Simulation summary

When SrMn2As2 (I4/mmm) is calculated with r²SCAN and HSE06, the clamped-ion dielectric permittivity ε(∞) is 10.2, the lattice contribution to the static dielectric constant is 11.4, the n is 3.19, the birefringence is 0.013, the below-bandgap Fresnel reflectance is 0.273 and the electronic polarizability αe is 19.6 Å³ per formula unit.